First-principles data

Ga3NBi2 in P4/mmm was studied in PET-OMAD-S (machine-learned potential), where its lowest optical phonon at the zone centre (negative if imaginary) equals -288.6 cm⁻¹.
Within r²SCAN, RbCaSbBr6 in P312 is found to have a lowest optical phonon at the zone centre (negative if imaginary) of 21.28 cm⁻¹.
Within PBEsol, the V-Cr-Ni compound VCrNi8 in P4/m is found to have a lowest optical phonon at the zone centre (negative if imaginary) of 165.2 cm⁻¹.
the lanthanum nickel oxide LaNiO4 in P-1 (under uniaxial strain of -2% in the [001] direction) was studied in PET-OMat-S (machine-learned potential), where its lowest optical phonon at the zone centre (negative if imaginary) equals 92.43 cm⁻¹.
Within PBEsol, the magnesium mercury zinc selenide Mg2HgZn2Se5 in I-4m2 (P = 2 GPa) is found to have a lowest optical phonon at the zone centre (negative if imaginary) of 24.69 cm⁻¹.
BaCaIr2Ge6 in Amm2 (at 3 GPa) was studied in PBEsol, where its lowest optical phonon at the zone centre (negative if imaginary) equals 78.79 cm⁻¹.
Within LDA, the mercury zinc sulfide HgZn2S3 in R3m is found to have a lowest optical phonon at the zone centre (negative if imaginary) of 33.50 cm⁻¹.
the Sr-Ag-Ga-Sn compound SrAg2GaSn in I4mm was studied in SevenNet-0 (machine-learned potential), where its lowest optical phonon at the zone centre (negative if imaginary) equals -27.69 cm⁻¹.
Within PBE0, NaAlAsH in P63mc is found to have a lowest optical phonon at the zone centre (negative if imaginary) of 57.26 cm⁻¹.
Within r²SCAN, CaHOBr in P63mc (in the unit cell of SrHOBr) is found to have a lowest optical phonon at the zone centre (negative if imaginary) of 42.34 cm⁻¹, a mean electronic relative permittivity of 2.837, a long-wavelength refractive index (mean over directions) of 1.684 and a birefringence (extraordinary less ordinary index) of -0.013.
L12 TiPd3 was studied in SevenNet-l3i5 (machine-learned potential), where its lowest optical phonon at the zone centre (negative if imaginary) equals 48.81 cm⁻¹.
L12 titanium trialuminide in Pm-3m (under uniaxial strain of -0.5% in the [110] direction) was studied in HSE12s, where its lowest optical phonon at the zone centre (negative if imaginary) equals 271.8 cm⁻¹.
Ba5Bi2OSe in P4/mmm (in the unit cell of Ba5Bi2OTe) was studied in PBEsol, where its lowest optical phonon at the zone centre (negative if imaginary) equals -86.71 cm⁻¹.
Within PBEsol+D4, NaHF in C2/m is found to have a lowest optical phonon at the zone centre (negative if imaginary) of 102.8 cm⁻¹, a mean electronic relative permittivity of 1.815 and a long-wavelength refractive index (mean over directions) of 1.347.
open-framework elemental silicon (Si24) (applied [010]–[001] shear of +2.25%) was studied in GFN1-xTB (tight binding), where its lowest optical phonon at the zone centre (negative if imaginary) equals 46.60 cm⁻¹.
Pt2Te in P63/mmc was studied in PBEsol, where its lowest optical phonon at the zone centre (negative if imaginary) equals 57.65 cm⁻¹.